Ba1 Hf1 N2 [No. 129]; r²SCAN; Ba-projected ⟨ωph⟩: 92 cm-1; Hf-projected ⟨ωph⟩: 168 cm-1; N-projected ⟨ωph⟩: 439 cm-1
ZnC2O4·4H2O [No. 152]; r2SCAN+rVV10; Zn-projected ⟨ωph⟩: 173 cm-1; H-projected ⟨ωph⟩: 1679 cm-1; C-projected ⟨ωph⟩: 968 cm-1; O-projected ⟨ωph⟩: 443 cm-1